* Ga2B4As3Sb3 in P3m1, +2% biaxial strain in the (0001) plane: r2SCAN min. optical phonon freq. at Γ (imag. as negative) 50.59 cm^-1
* Cs3K2AgSb2 in R-3m, -4.5% biaxial strain in the (0001) plane, other dimensions held: PET-OMAD-S (machine-learned potential) min. optical phonon freq. at Γ (imag. as negative) 43.62 cm^-1
* Bi4 P2 S3 in No. 164: rVV10 min. optical phonon freq. at Γ (imag. as negative) 13.62 cm^-1
* copper zinc silicon sulfide (Cu2ZnSiS4) in No. 7, uniaxial [100] strain of -2%: r2SCAN min. optical phonon freq. at Γ (imag. as negative) 68.00 cm^-1, direction-averaged optical dielectric constant 6.748, polarization-averaged long-wavelength refractive index 2.598
* silver aluminium selenide (AgAlSe2) in No. 84: r2SCAN min. optical phonon freq. at Γ (imag. as negative) 32.81 cm^-1
* Ge1 Ir1 Pt1 in No. 189: SevenNet-l3i5 (machine-learned potential) min. optical phonon freq. at Γ (imag. as negative) 44.25 cm^-1
* Al1 Au3 Ga1 Sb5 in No. 160, cell parameters taken from In3GaAlSb5: PET-OMAD-S (machine-learned potential) min. optical phonon freq. at Γ (imag. as negative) 25.00 cm^-1
* In2 O8 Sb1 W1 in No. 65: r2SCAN min. optical phonon freq. at Γ (imag. as negative) 102.4 cm^-1
* CS14 in R-3m, at 1.5 GPa: HSE06+D3(BJ) min. optical phonon freq. at Γ (imag. as negative) 37.37 cm^-1
* Mg1 N1 Y3 in No. 221, +3% equibiaxial strain in (001): WC min. optical phonon freq. at Γ (imag. as negative) 119.2 cm^-1
* PtAlSn in F-43m: r2SCAN min. optical phonon freq. at Γ (imag. as negative) 166.5 cm^-1
* Cs2 Hg1 K2 Sb2 in No. 166: PET-MAD-S 1.6 (machine-learned potential) min. optical phonon freq. at Γ (imag. as negative) 15.94 cm^-1
* Ca2BiInS5 in Cmc21: r2SCAN min. optical phonon freq. at Γ (imag. as negative) 38.84 cm^-1
* Co1 Fe1 In1 Zr1 in No. 216: PBEsol min. optical phonon freq. at Γ (imag. as negative) 199.0 cm^-1
* ordered ScAl0.5Ga0.5 in No. 225: PBEsol min. optical phonon freq. at Γ (imag. as negative) 184.8 cm^-1
* Co1 Mo2 Pt1 in No. 25: HSE06 min. optical phonon freq. at Γ (imag. as negative) 111.0 cm^-1
* Ge1 Hf1 Pd1 Si1 in No. 31, cell parameters taken from TiPdGeSi: PBEsol min. optical phonon freq. at Γ (imag. as negative) 83.59 cm^-1
* Hf1 S4 Se6 Sn4 in No. 156: rVV10 min. optical phonon freq. at Γ (imag. as negative) 13.07 cm^-1
* Au5 Cr2 Rh1 in No. 139: PET-OMat-S (machine-learned potential) min. optical phonon freq. at Γ (imag. as negative) 53.07 cm^-1
* chalcopyrite cadmium tin phosphide, under +1.5% shear between [110] and [001]: PBEsol min. optical phonon freq. at Γ (imag. as negative) 56.21 cm^-1
* ordered Ge0.5Si0.5S2 in No. 82: PBEsol min. optical phonon freq. at Γ (imag. as negative) 102.1 cm^-1, direction-averaged optical dielectric constant 5.866, polarization-averaged long-wavelength refractive index 2.422, birefringence (ne − no) 0.051
* Cs1 F3 K2 in No. 164: r2SCAN min. optical phonon freq. at Γ (imag. as negative) 60.88 cm^-1, direction-averaged optical dielectric constant 2.091, polarization-averaged long-wavelength refractive index 1.446, birefringence (ne − no) -0.014
* Ga2 In2 P1 Sb3 in No. 156, +1.6% [0001] uniaxial strain, lateral dimensions fixed: PBEsol min. optical phonon freq. at Γ (imag. as negative) 28.09 cm^-1
* H2SO4 in C2/c: LDA min. optical phonon freq. at Γ (imag. as negative) 61.99 cm^-1